Calculated properties

HSE06+SOC run on In0.125Al0.875As0.375P0.625/In0.0625Al0.4375Ga0.5As0.5P0.5 on GaAs(001) finished: conduction band offset ΔEc (positive if lower in the first layer) = 0.203 eV, valence band offset ΔEv (positive if lower in the second layer) = -0.274 eV, calculated band gap Eg of the first layer = 1.955 eV, calculated band gap Eg of the second layer = 1.885 eV
HSE06+SOC run on junction between Al₀.₀₆₂₅Ga₀.₉₃₇₅As₀.₂₅Sb₀.₇₅ and AlSb₀.₁₈₇₅As₀.₈₁₂₅, strained to InP (001) finished: conduction band offset ΔEc (positive if lower in the first layer) = -0.083 eV, valence band offset ΔEv (positive if lower in the second layer) = 0.876 eV, calculated band gap Eg of the first layer = 0.699 eV, calculated band gap Eg of the second layer = 1.491 eV
HSE06+SOC run on In0.75Al0.25P0.9375Sb0.0625/InP on InP(001) finished: conduction band offset ΔEc (positive if lower in the first layer) = -0.251 eV, valence band offset ΔEv (positive if lower in the second layer) = 0.100 eV, calculated band gap Eg of the first layer = 1.535 eV, calculated band gap Eg of the second layer = 1.384 eV
HSE06+SOC run on junction between Ga₀.₈₇₅In₀.₁₂₅P and AlP₀.₈₇₅As₀.₁₂₅, strained to GaP (001) finished: conduction band offset ΔEc (positive if lower in the first layer) = -0.562 eV, valence band offset ΔEv (positive if lower in the second layer) = 0.530 eV, calculated band gap Eg of the first layer = 2.106 eV, calculated band gap Eg of the second layer = 2.074 eV
HSE06+SOC run on junction between Cd₀.₆₈₇₅Zn₀.₃₁₂₅Se and Mg₀.₈₇₅Cd₀.₁₂₅Se, strained to InP (001) finished: conduction band offset ΔEc (positive if lower in the first layer) = 0.857 eV, valence band offset ΔEv (positive if lower in the second layer) = 0.735 eV, calculated band gap Eg of the first layer = 1.56 eV, calculated band gap Eg of the second layer = 3.15 eV
HSE06+SOC run on Al0.125Ga0.875N/In0.0625Al0.9375N on GaN(0001) finished: conduction band offset ΔEc (positive if lower in the first layer) = 0.826 eV, calculated band gap Eg of the first layer = 3.47 eV, calculated band gap Eg of the second layer = 4.72 eV
HSE06+SOC run on junction between Ga₀.₅In₀.₅As and InP₀.₃₇₅As₀.₆₂₅, strained to InP (001) finished: conduction band offset ΔEc (positive if lower in the first layer) = -0.00385 eV, valence band offset ΔEv (positive if lower in the second layer) = 0.0490 eV, calculated band gap Eg of the first layer = 0.652 eV, calculated band gap Eg of the second layer = 0.697 eV
a dielectric-dependent hybrid+SOC run on YInO3/LaSc0.5Lu0.5O3 on KNbO3(001) (remark: this method failed a lab check: barrier for electrons) finished: conduction band offset ΔEc (positive if lower in the first layer) = 1.695 eV